DFT results

At the B1WC level, Sn2ZnO2Cl2 (C2/m) shows a computed bandgap energy of 3.04 eV.